Computed values

Calculations on Li2Pb3PaS6 (C2/m) with r²SCAN yield an electrons per atom (filled shells, S 3p) of 4.7 and a band centre from the valence band top (filled shells, S 3p) of -3.58 eV.